Computed values

Compound, Symmetry, Theory, Result
ZnTa₃N, #63, MACE-MPA-0 (machine-learned potential), conventional cell volume 283.0 Å³; number of formula units Z 4
SnPbIn₂Rb₂, #99, r²SCAN, conventional cell volume (Z = 1) 219.7 Å³
AlYF₆, #225, PET-MAD-S 1.6 (machine-learned potential), conventional cell volume 505.5 Å³; number of formula units Z 4
Ag₂NiBa₆, #14, r2SCAN+rVV10, conventional cell volume (Z = 2) 767.9 Å³